First-principles data

Al4Ni3Ag (P-4m2)
functional: MACE-MPA-0 (machine-learned potential)
volume of the unit cell: 108.0 Å³
number of formula units Z: 1
volume per atom: 13.50 Å³